Q: What does HSE give for magnesium mercury sulfide (MgHg4S5) (P63mc, #186)?
A: The cell volume V is 507.8 Å³ and the number of formula units Z is 2.

Q: What does r²SCAN give for the Ta-Ga compound Ta6Ga5 (P63/mmc, #194)?
A: The volume of the unit cell (Z = 2) is 371.6 Å³.

Task: estimate the GGA-PBEsol result for Al4SnSiTe2 (I-4).
Answer: volume of the conventional unit cell (16 atoms) 448.3 Å³ and volume per atom 28.02 Å³

Task: estimate the r²SCAN result for the La-Ni-Pt-Zn compound La2NiPt3Zn4 (P-4m2, #115).
Answer: unit cell volume (10 atoms) 187.4 Å³

Q: What does PET-OMAD-S (machine-learned potential) give for YCs2BiSeS3 (Pm, #6)?
A: The conventional cell volume is 236.6 Å³ and the number of formula units Z is 1.

Task: estimate the r²SCAN+SOC result for silver scandium selenide (AgScSe2) (I-42d, #122).
Answer: conventional cell volume 442.2 Å³ and number of formula units Z 4

Q: What does r²SCAN give for the Y-Cu-Au compound YCu4Au (F-43m, #216)?
A: The cell volume is 353.0 Å³ and the number of atoms in the cell is 24.

Q: What does SCAN give for tetragonal bismuth(III) oxybromide?
A: The volume of the unit cell (Z = 2) is 130.0 Å³.